Computed values

formula & space group & functional & remark & result & measured \\
\hline
monoclinic Sr6ZnNb2O12 & C2/m, no. 12 & HSE & - & high-frequency dielectric constant ε_∞ 3.88; refr. index 1.97; birefringence magnitude 0.012; reflectivity below the band gap 0.107; electronic part of the polarisability (α_el) 35.4 Å³ per formula unit & - \\
hexagonal Bi3(TeO6)(BO3) & P6_3, no. 173 & HSE & - & high-frequency dielectric constant ε_∞ 4.52; refr. index 2.13; birefringence magnitude 0.003; reflectivity below the band gap 0.130; electronic part of the polarisability (α_el) 25.4 Å³ per formula unit & - \\
monoclinic AgBi2NbO6 & P2_1/c, no. 14 & r²SCAN & has imaginary modes & high-frequency dielectric constant ε_∞ 6.26; refr. index 2.50; birefringence magnitude 0.130; reflectivity below the band gap 0.184; electronic part of the polarisability (α_el) 22.4 Å³ per formula unit; highest LO frequency of the IR-active modes 744 cm^-1 & - \\
rhombohedral Sr3ZnPtO6 & R-3c, no. 167 & r²SCAN & - & high-frequency dielectric constant ε_∞ 4.34; phonon contribution to the static permittivity 8.74; refr. index 2.08; birefringence magnitude 0.153; reflectivity below the band gap 0.123; electronic part of the polarisability (α_el) 18.8 Å³ per formula unit & - \\
alpha-LiZnPO4 & - & HSE & - & high-frequency dielectric constant ε_∞ 2.46 & - \\
BaAg2GeS4 & I-42m & r²SCAN & has imaginary modes & high-frequency dielectric constant ε_∞ 6.00; phonon contribution to the static permittivity 4.62; refr. index 2.45; birefringence magnitude 0.218; reflectivity below the band gap 0.177; electronic part of the polarisability (α_el) 28.3 Å³ per formula unit & - \\
monoclinic Ag2AuAlF6 & C2/m, no. 12 & HSE & - & high-frequency dielectric constant ε_∞ 3.24; refr. index 1.80; birefringence magnitude 0.291; reflectivity below the band gap 0.082; electronic part of the polarisability (α_el) 13.8 Å³ per formula unit & - \\
orthorhombic BaSi6N8 & Imm2, no. 44 & r²SCAN & - & high-frequency dielectric constant ε_∞ 4.43; phonon contribution to the static permittivity 6.24; refr. index 2.10; birefringence magnitude 0.050; reflectivity below the band gap 0.127; electronic part of the polarisability (α_el) 22.9 Å³ per formula unit & - \\
hexagonal ScAl3C3 & P6_3/mmc, no. 194 & r²SCAN & - & high-frequency dielectric constant ε_∞ 9.90; phonon contribution to the static permittivity 123; refr. index 3.15; birefringence magnitude 0.155; reflectivity below the band gap 0.268; electronic part of the polarisability (α_el) 14.5 Å³ per formula unit & - \\
rhombohedral BiSc(BO3)2 & R-3, no. 148 & HSE & - & high-frequency dielectric constant ε_∞ 3.91; refr. index 1.98; birefringence magnitude 0.104; reflectivity below the band gap 0.108; electronic part of the polarisability (α_el) 13.4 Å³ per formula unit & - \\
cubic ErPtSb & F-43m, no. 216 & HSE & - & high-frequency dielectric constant ε_∞ 15.9; refr. index 3.99; birefringence magnitude 0.000; reflectivity below the band gap 0.359; electronic part of the polarisability (α_el) 13.8 Å³ per formula unit & - \\
cubic K2LiAlF6 & Fm-3m & r²SCAN & - & high-frequency dielectric constant ε_∞ 2.03; phonon contribution to the static permittivity 4.87; refr. index 1.42; birefringence magnitude 0.000; reflectivity below the band gap 0.031; electronic part of the polarisability (α_el) 7.27 Å³ per formula unit & K2LiAlF6 (phase not stated): refractive index 1.39 (at 589 nm, least principal value) \\
orthorhombic Ba3Al2P4 & Pnma, no. 62 & r2SCAN and r2SCAN+rVV10 & - & high-frequency dielectric constant ε_∞ 7.83; phonon contribution to the static permittivity 9.80; refr. index 2.80; birefringence magnitude 0.086; reflectivity below the band gap 0.224; electronic part of the polarisability (α_el) 40.3 Å³ per formula unit & - \\
orthorhombic Ga2Al2Sb2O9 & Pbam, no. 55 & r²SCAN & - & high-frequency dielectric constant ε_∞ 3.95; phonon contribution to the static permittivity 9.90; refr. index 1.99; birefringence magnitude 0.057; reflectivity below the band gap 0.109; electronic part of the polarisability (α_el) 21.6 Å³ per formula unit & - \\
monoclinic Ca2MgFeSi4O12 & C2, no. 5 & HSE & - & high-frequency dielectric constant ε_∞ 2.89; refr. index 1.70; birefringence magnitude 0.031; reflectivity below the band gap 0.067; electronic part of the polarisability (α_el) 20.6 Å³ per formula unit & - \\
orthorhombic BiMg2VO6 & Cmcm, no. 63 & HSE & - & high-frequency dielectric constant ε_∞ 3.58; refr. index 1.89; birefringence magnitude 0.144; reflectivity below the band gap 0.095; electronic part of the polarisability (α_el) 14.6 Å³ per formula unit & - \\
monoclinic Na2MnP5O15 & P2_1/m, no. 11 & HSE & - & high-frequency dielectric constant ε_∞ 2.47; refr. index 1.57; birefringence magnitude 0.032; reflectivity below the band gap 0.049; electronic part of the polarisability (α_el) 23.5 Å³ per formula unit & - \\
triclinic In2SnSe5 & P1, no. 1 & r2SCAN and r2SCAN+rVV10 & - & high-frequency dielectric constant ε_∞ 6.63; phonon contribution to the static permittivity 4.30; refr. index 2.58; birefringence magnitude 0.419; reflectivity below the band gap 0.194; electronic part of the polarisability (α_el) 39.8 Å³ per formula unit & - \\
orthorhombic Th2O(PO4)2 & Cmce, no. 64 & r²SCAN & - & high-frequency dielectric constant ε_∞ 2.90; phonon contribution to the static permittivity 6.28; refr. index 1.70; birefringence magnitude 0.079; reflectivity below the band gap 0.068; electronic part of the polarisability (α_el) 20.0 Å³ per formula unit & - \\